First-principles data

compound; symmetry; theory; remark; magnetic moment [μB/formula unit]
BaLaP₃S₁₂SiSn₂; P1; SCAN; -; 0.00
PrAsTe; Pnma; r2SCAN; 4f moments left out; 0.00